With r²SCAN+rVV10, we obtain for monoclinic SnTe5Y6 in C2/m, #12 an average QTAIM atomic volume of Y of 17.3 Å^3, an average QTAIM atomic volume of Sn of 41.8 Å^3 and an average QTAIM atomic volume of Te of 41.0 Å^3.